HfPoS (#62) / r2SCAN / unit cell volume (Z = 4): 353.8 Å³ / volume per atom: 29.48 Å³
Na₂Ga (#140) / r2SCAN / unit cell volume: 323.5 Å³ / number of atoms in the cell: 12